Calculated properties

Compound & Space group & Functional & Remark & Result \\
\hline
BaCaS2 & #166 & DFT-r2SCAN & - & volume of the conventional unit cell (hexagonal axes) 334.6 Å³; number of atoms in the cell 12; volume per atom 27.88 Å³ \\
ZrPtZn2 & #216 & DFT-PBEsol & - & cell volume V 253.5 Å³; number of atoms in the cell 16 \\
C6H16F2N4O2 & #1 & r2SCAN+rVV10 & - & cell volume (Z = 2) 465.0 Å³ \\
Th2Zn & #140 & DFT-r2SCAN & - & unit cell volume (Z = 4) 322.9 Å³ \\
ZrMoN2 & #187 & DFT (LDA) & - & unit cell volume 42.08 Å³; number of formula units Z 1 \\
InGaTe2 & P-6m2 & PBE+D3 & - & unit cell volume 271.1 Å³; number of formula units Z 2 \\
AgAsO3 & #15 & DFT-PBE & - & unit cell volume 634.3 Å³; number of atoms in the cell 40 \\
CuAgAl2Te4 & #82 & r2SCAN+D3(BJ) & - & cell volume V (16 atoms) 455.2 Å³ \\
Ca2SeH2 & I4/mmm & DFT-r2SCAN & - & volume of the conventional unit cell (Z = 2) 168.0 Å³ \\
2H-CuAlO2 & - & MACE-MPA-0 (machine-learned potential) & - & conventional cell volume 82.54 Å³; number of formula units Z 2 \\
Ga4NAs2Sb & #121 & DFT-PBEsol & - & unit cell volume 324.2 Å³; number of atoms in the cell 16 \\
ZnTe & F-43m & Stillinger-Weber (force field) & - & volume of the conventional unit cell 227.1 Å³; number of formula units Z 4 \\
WSnS4 & #51 & r2SCAN+rVV10 & doubtful: it relaxed to a cell whose proportions differ from the given one's by over 8% & unit cell volume (12 atoms) 254.7 Å³ \\
Rb2ZnFeO4 & #82 & DFT-PBE & - & unit cell volume 267.8 Å³; number of atoms in the cell 16 \\
KRbCa2AsSb & #99 & r2SCAN+D4 & - & unit cell volume 221.0 Å³; number of atoms in the cell 6; volume per atom 36.83 Å³ \\
GeOs4Te7 & #146 & DFT-r2SCAN & - & unit cell volume (hexagonal axes, 36 atoms) 786.6 Å³; volume per atom 21.85 Å³ \\